Calculated properties

[PBE] hcp La (space group P6₃/mmc, no. 194), P = 2 GPa (remark: doubtful): mean Fermi velocity = 3.327 10⁵ m/s
[AM05] tetragonal Al₃V (space group I4/mmm, no. 139), fixed AgAl₃ cell: mean Fermi velocity = 1.994 10⁵ m/s
[rSCAN] cubic Ga₃Y (space group Pm3̄m, no. 221), fixed YAl₃ cell (remark: doubtful): mean Fermi velocity = 6.889 10⁵ m/s
[r²SCAN] AuCu3-type Ga₃Sc, (111)-plane biaxial strain: -1.5% (remark: doubtful): mean Fermi velocity = 6.321 10⁵ m/s
[vdW-DF] tetragonal AgCuTi₂ (space group P4/mmm, no. 123) (remark: doubtful): mean Fermi velocity = 2.773 10⁵ m/s
[LAK] tetragonal Mo₃Ta (space group P4/mmm, no. 123), fixed WMo₃ cell: mean Fermi velocity = 7.309 10⁵ m/s
[PW91] α-Zr, [112̄0] axis strained uniaxially by +1.2% (remark: doubtful): mean Fermi velocity = 2.882 10⁵ m/s
[PBEsol] orthorhombic AgAl₃ (space group Cmmm, no. 65) (remark: doubtful): mean Fermi velocity = 10.60 10⁵ m/s
[LDA] rhombohedral HfSeTe (space group R3m, no. 160): mean Fermi velocity = 2.661 10⁵ m/s
[PBE] Ag (space group Fm-3m), at 4.5 GPa: mean Fermi velocity = 14.35 10⁵ m/s, Drude plasma energy (mean over directions) = 9.380 eV, resistivity times mean free path, ρλ (mean over directions) = 8.162 10⁻¹⁶ Ω m²; vs measured: Ag (Fm-3m) at ambient pressure: plasma energy = 9.2 eV (optical constants)
[PBEsol] tetragonal MoW₃ (space group P4/mmm, no. 123) (remark: doubtful): mean Fermi velocity = 6.221 10⁵ m/s
[r²SCAN] B2 CoAl (space group Pm-3m), +0.75% uniaxial strain along [110] (remark: doubtful): mean Fermi velocity = 2.936 10⁵ m/s